With r2SCAN+rVV10, we obtain for C10H14N4S2 (P2_1/c) a unit-cell volume of 580.2 Å³ and a number of atoms in the cell of 60.

With BEEF-vdW, we obtain for K2UF6 (P-62m) a unit-cell volume of 148.3 Å³ and a number of formula units Z of 1.